DFT-PBE run on Nb2PSbS2 (space group Cm, monoclinic) finished: conventional cell volume = 233.3 Å³, number of atoms in the cell = 12